r2SCAN meta-GGA predicts that cubic HgZn3S4 (P-43m, #215) has a rms displacement along one axis at 0 K (Hg) of 0.043 Å, a rms displacement along one axis at 0 K (Zn) of 0.048 Å and a rms displacement along one axis at 0 K (S) of 0.050 Å.

r2SCAN meta-GGA predicts that tetragonal MgPd2Zn (P4/mmm, #123) has a permittivity at 633 nm (ε1) of -8.0 and a permittivity at 633 nm (ε2) of 11.

r2SCAN meta-GGA predicts that hexagonal Ta3Sb2S6 (P63/mcm, #193) has an energy of formation of -1.0 eV/atom.

r2SCAN+U shifted to the HSE06 gap predicts that LiMn3Ti2O10 (P1) has an onset of direct absorption at 1 per μm of 3.49 eV, a calculated onset above band gap of 0.08 eV, an onset of direct absorption at 10 per μm of 3.52 eV, a direct absorption at 589 nm of 0.00 per μm and an efficiency of an ideal solar cell 0.5 μm thick by direct absorption of 1.3 %.